Computed values

Task: estimate the r2SCAN+U result for EuLu2O4 (#62).
Answer: avg. spin mag. moment per Eu (own + induced) 6.99 μB